Simulation summary

r²SCAN+D4 predicts that CuLa2LiO2S2 (P-4m2) ((100) plane strained biaxially by -1.6%) has a static dielectric constant κ of 17.
r²SCAN with HSE06 band edges gives Si incorporated on the Al sublattice in AlGaCu2O4 (P-3m1) (at the defect's most favorable μ limit) a formation energy at the VBM for charge state 0 of 3.31 eV.
DFT-r2SCAN predicts that Fe14La2B (P42/mnm) has a magnetic polarization J of 1.65 T and a spin polarization ratio at the Fermi level of -26 %. Experimentally, it has a saturation magnetisation of 1.38 T (tetragonal R2Fe14B, 293 K).
HSE06+D3 predicts that CdTeI (C2/m) has a calculated minimum vertical gap between the valence and conduction bands of 1.99 eV, a bandgap calculated with spin–orbit coupling (SOC) of 1.71 eV, a theoretical density of 5.82 g/cm3 and a signed distance to the hull of all other phases (positive above) of 40 meV/atom.
DFT-HSE06 gives TlNiAu2O6 (C2/c) a maximum absolute local magnetic moment on Ni (atomic-sphere integration) of 1.01 μ_B.
r²SCAN+rVV10 with HSE06 band edges predicts that a vacant Se site in β-GaSe (P63/mmc) (at the defect's most favorable μ limit) has a formation energy at the VBM for charge state +2 of 2.42 eV, a formation energy at the VBM for charge state +1 of 2.13 eV, a formation energy at the VBM for charge state 0 of 1.73 eV, a formation energy at the VBM for charge state -1 of 2.81 eV and a formation energy at the VBM for charge state -2 of 4.28 eV.
DFT-r2SCAN predicts that PbAg2GeS4 (Ama2) has a maximum longitudinal piezoelectric stress coefficient of 1.74 C m⁻², a largest longitudinal piezoelectric modulus d of 50.9 pC/N, a highest shear-mode piezoelectric charge coefficient of 113 pC/N, a magnitude of the hydrostatic piezoelectric strain constant of 41.7 pC/N, an effective g33 along the optimum direction of 150 mV m/N and a maximum piezoelectric coupling k² for the thickness mode of 23.5 %.
r²SCAN + spin-orbit coupling gives Sr4AsI5 (C2/m) a spin-orbit-induced spin splitting in the valence band of 0.00 meV, a valence-band spin-splitting constant of 0.00 eV Å, a magnitude of the conduction-band spin splitting of 0.00 meV and a k-linear conduction-band spin-splitting coefficient of 0.00 eV Å.
DFT-r2SCAN predicts that La12Ni6In (Im-3) has a La 5d orbital occupancy per atom of 2.3, an occupied La 5d band center relative to the Fermi level of -1.60 eV, a La 4f orbital occupancy per atom of 0.2, an occupied La 4f band center relative to the Fermi level of -1.45 eV, a Ni 3d orbital occupancy per atom of 8.8 and an occupied Ni 3d band center relative to the Fermi level of -2.14 eV.
r²SCAN with HSE06 band edges predicts that a vacant Pt site in Rb2PtC4N4 (Imma) (in equilibrium with the competing phases the host would decompose into) has a ΔHf (EF = E_VBM + Eg/2) of 3.99 eV.
DFT-r2SCAN predicts that Sn2Mg2Ba(103) surface (P4/nmm) has a specific surface energy of 0.7 J m⁻².
r²SCAN with HSE06's shift gives glassy AlTiTaOx (Al:Ti:Ta = 35:35:30) (remark: a learned potential made the glass) a calculated optical band gap Eg from the Tauc plot of 4.201 eV and a RI at 633 nm of 2.113.
WC predicts that LiAgTlAlS4 (I-4) has a CBM effective mass of 0.29 m0.
DFT-r2SCAN predicts that CuZr2Mg (P4mm) has a second-order elastic constant C11 of 134 GPa, a second-order elastic constant C12 of 37.4 GPa, a second-order elastic constant C13 of 56.6 GPa, a second-order elastic constant C33 of 124 GPa, a second-order elastic constant C44 of 54.8 GPa and a second-order elastic constant C66 of 32.2 GPa.
r²SCAN+U gives CrMnLa2O6 (P-1) a mean net atomic charge of La from Bader analysis of 2.15 e, a mean net atomic charge of Mn from Bader analysis of 1.82 e, a mean net atomic charge of Cr from Bader analysis of 1.85 e and a mean net atomic charge of O from Bader analysis of -1.33 e.
DFT (LDA) gives Zn2InZr (P4/mmm) a mean atomic volume of 17 Å³ per atom.
DFT-HSE06 gives CsAgHfTeSe2 (Cmcm) a calculated minimum vertical gap between the valence and conduction bands of 0.55 eV and a bandgap calculated with spin–orbit coupling (SOC) of 0.47 eV.
r²SCAN+rVV10 with HSE06 band edges predicts that Sb incorporated on the Ge sublattice in InCuGeSe4 (I-4) (at the defect's most favorable μ limit) has a ΔHf (EF = E_VBM + Eg/2) of 1.00 eV.
DFT-r2SCAN gives Li6AlSb3 (P21/m) a nearest-neighbour bond length d(Al–Sb) of 2.57 Å, a nearest-neighbour bond length d(Li–Sb) of 2.74 Å and a nearest-neighbour Li–Li distance of 2.90 Å.
DFT-r2SCAN gives La2Ru12Si7 (P-6) a lightness in the CIE L*a*b* color space of 80, a CIELAB a* of -2, a b* coordinate in CIELAB colour space of 5 and a CIELAB chroma C* of 5.
r²SCAN+rVV10 gives La3BiN (P-1) a mean net atomic charge of La from Bader analysis of 1.13 e, a mean net atomic charge of Bi from Bader analysis of -1.64 e and a mean net atomic charge of N from Bader analysis of -1.76 e.
PET-OMat-S (machine-learned potential) predicts that Cu5Co5Ru2 (P3m1) has a ΔHf of 0.1 eV per atom.
DFT-r2SCAN predicts that Ag3AuF8 (C222) has a N(EF) with SOC of 0.33 per eV per atom.
DFT-HSE06 predicts that Cu3Ca2SrO6 (C2/m) has a ΔHf of -1.7 eV per atom.
r²SCAN + spin-orbit coupling gives Pd3Sr2O8 (R-3m) (remark: The undoped crystal's own electrons and holes change the coefficient by 10 μV/K or more up to 10¹⁸ per cm³ at 600 K and up to 10¹⁹ at 900 K, and the second set's often at heavier doping and lower temperature too. Those values, of which some even have their sign reversed, hang on the gap, and on giving electrons and holes the same relaxation time. r2SCAN usually makes a gap too narrow. HSE06 gives these bands a gap of 2.35 eV) an undoped a-axis Seebeck coefficient at 600 K of -253 μV K⁻¹, an undoped a-axis Seebeck coefficient at 900 K of -184 μV K⁻¹, a thermopower S (undoped, c direction, 600 K) of 29 μV K⁻¹ and a thermopower S (undoped, c direction, 900 K) of -19 μV K⁻¹.
r²SCAN+U shifted to the HSE06 gap predicts that TaMnSr4O8 (Cmmm) has a long-wavelength index of refraction of 1.96, an electronic dielectric constant of 3.83, a real part of the complex refractive index at 589 nm of 2.01, an optical birefringence (λ → ∞) of 0.046, a birefringence at a wavelength of 589 nm of 0.034 and a direct absorption onset at α = 1 μm⁻¹ of 3.00 eV.
r²SCAN+rVV10 predicts that Cr2Ga (P-3m1) has a maximum local magnetic moment of 2.60 μ_B, a magnetic polarization J of 0.00 T, a spin polarization ratio at the Fermi energy (absolute value) of 0.00 % and an energy of the lowest non-ferromagnetic order relative to the ferromagnetic state of -286 meV per magnetic atom.
r²SCAN with HSE06 band edges gives Sr incorporated on the K sublattice in tetragonal KHF2 a (0/+1) charge transition level above the VBM of 9.18 eV and a (0/+1) charge transition level below the CBM of 0.22 eV.
DFT-r2SCAN gives Ga3RhY8 (P63mc) a plasma energy ħω_p of 0.25 eV, a square root of the mean-square Fermi velocity of 1.52 ×10⁵ m/s, a minimum plasma frequency of 0.25 eV and a maximum plasma frequency of 0.26 eV.
mTASK gives Zn4S2SeTe (P-4m2) a CBM effective mass of 0.21 m0.
DFT-r2SCAN predicts that BiIrP (P21/c) has an energy above the convex hull of 9 meV/atom, an atomisation energy per atom of 4.70 eV per atom, a theoretical density of 12.03 g/cm3 and a spin-orbit-corrected formation energy per atom of -0.392 eV per atom.
r²SCAN+D3(BJ) gives ScSbSe3 (P21/m) (under uniaxial strain of +1% in the [100] direction) a minimum optical phonon frequency ω_min at the Γ point (imaginary modes negative) of 52.06 cm⁻¹.